Calculated properties

1. SmAu₂Ge₂ (#129): r²SCAN ΔHf -0.55 eV per atom
2. SrRuP (P4/nmm), no spin: r²SCAN mean atomic volume 24.4 Å^3/atom